First-principles data

formula  space group  case  functional  remark  result
monoclinic iron diiodide (FeI2)  C2/m  -  r2SCAN+U+rVV10  -  11 component of the elastic stiffness tensor in Voigt notation 61.4 GPa; 12 component of the elastic stiffness tensor in Voigt notation 19.0 GPa; 13 component of the elastic stiffness tensor in Voigt notation 7.3 GPa; 22 component of the elastic stiffness tensor in Voigt notation 54.4 GPa; 23 component of the elastic stiffness tensor in Voigt notation 8.0 GPa; 33 component of the elastic stiffness tensor in Voigt notation 24.3 GPa
tetragonal YFe11Si  P4/nmm  -  GGA-PBEsol  the magnetic order is undecided  largest local moment 2.17 μ_B; net magnetization 1.51 T; magnitude of the spin polarisation P at the Fermi energy 52 %; energy gain of the FM state over the most stable alternative spin configuration 0.0 meV per magnetic atom
triclinic I4Cl  P1  -  r2SCAN+rVV10  -  theoretical band gap 1.06 eV
GdVO3  Pnma  V 2p core level, reference: vanadium, in space group 229  r2SCAN meta-GGA  -  core-level shift excluding final-state screening 0.58 eV